{"compound": "sodium lithium plutonium oxide NaLiPuO₃", "space_group": "#11", "method": "r2SCAN shifted to the HSE06 gap", "refractive index at 589 nm for light polarized at 29° to a": 1.83, "index of refraction at 589 nm for light polarized 35° from the c-axis": 2.10, "refractive index along the b axis at 589 nm": 2.25}
{"compound": "K₂Al(CO₃)(PO₄)", "space_group": "#11", "method": "r2SCAN shifted to the HSE06 gap", "refractive index along the b axis at 589 nm": 1.50, "refractive index at 589 nm for light polarized at 13° to a": 1.54, "index of refraction at 589 nm for light polarized 11° from the c-axis": 1.57}
{"compound": "demicheleite-(I) (BiSI)", "method": "r2SCAN shifted to the HSE06 gap + SOC", "real part of the refractive index for E ∥ a at 589 nm": 3.46, "refractive index along the b axis at 589 nm": 4.36, "refractive index along the c axis at 589 nm": 3.99}
{"compound": "AsTeBr", "space_group": "P3m1", "method": "r2SCAN+rVV10 shifted to the HSE06 gap", "RI at 589 nm (polarization ⊥ c)": 5.16, "refractive index along the c axis at 589 nm": 3.86}